Simulation summary

We ran DFT (r2SCAN) on Ca2Rh5ZnSi2 in P4/mbm and found that its interband imaginary permittivity ε″ at 3 eV is 9.7 and its interband imaginary permittivity ε″ at 5 eV is 8.2. We ran DFT (r2SCAN) on Ca2Rh5B4 (calcium rhodium boride) in Fmmm and found that its interband imaginary permittivity ε″ at 3 eV is 11 and its interband imaginary permittivity ε″ at 5 eV is 7.3.